K2NiF4-type Ba2ZrO4 by r2SCAN -> volume of the unit cell (14 atoms) 237.2 Å³, volume per atom 16.94 Å³